{"formula": "BaOsAsO6", "sg": "P312", "xc": "PBEsol+SOC", "remark": "not the ground state", "magnetic moment [μB/formula unit]": 1.99}
{"formula": "Ti5Ru", "sg": "C2/m", "xc": "r²SCAN", "magnetic moment [μB/formula unit]": 0.00}
{"formula": "ZnIn2SnSb4", "sg": "I-42m", "xc": "HSE06+D3", "magnetic moment [μB/formula unit]": 0.00}
{"formula": "BaCu2Ga", "sg": "P6_3/mmc", "xc": "r2SCAN+rVV10", "magnetic moment [μB/formula unit]": 0.00}
{"formula": "KCuZrS3", "sg": "Cmcm", "xc": "r2SCAN+rVV10", "magnetic moment [μB/formula unit]": 0.00}
{"formula": "YbFeB4", "sg": "Cmmm", "xc": "r²SCAN", "magnetic moment [μB/formula unit]": 0.00}
{"formula": "chalcopyrite MgSiSb2", "xc": "HSEsol", "magnetic moment [μB/formula unit]": 0.00}
{"formula": "Ta4VW3", "sg": "Pmmm", "xc": "r²SCAN", "magnetic moment [μB/formula unit]": 0.00}